DFT results

| Formula | Symmetry | Theory | Result |
|---|---|---|---|
| Ga4PBi3 | P-43m, cubic | DFT-PBEsol | unit-cell volume 227.1 Å³; number of atoms in the cell 8 |
| Cs3FeCo2F9 | P63/mmc | PBE+U | cell volume 500.1 Å³; number of formula units Z 2 |
| Li8Bi2PdO10 (lithium bismuth palladium oxide) | C2/m, monoclinic | DFT-r2SCAN | unit cell volume 432.6 Å³; number of formula units Z 2; volume per atom 10.30 Å³ |
| In2W2PC | Amm2, orthorhombic | MACE-MPA-0 (machine-learned potential) | volume of the unit cell (12 atoms) 201.8 Å³; volume per atom 16.82 Å³ |
| double perovskite MgCa2TeO6 | - | DFT-r2SCAN | unit cell volume 233.4 Å³; number of atoms in the cell 20 |
| LiSn2I5 (lithium tin iodide) | C2, monoclinic | SevenNet-0 (machine-learned potential) | conventional cell volume 663.1 Å³; number of atoms in the cell 16 |
| Rb2CdSnTe4 (rubidium cadmium tin telluride) | I-42m, tetragonal | PET-OMAD-S (machine-learned potential) | cell volume 562.7 Å³; number of formula units Z 2 |
| RhLiSSe | R3m, rhombohedral | WC | unit cell volume (hexagonal axes) 211.6 Å³; number of formula units Z 3 |